DFT results

* Cs4PrDy2BiSeS7 (No. 8): DFT (r2SCAN) density 5.11 g/cm³, energy above competing phases 15 meV/atom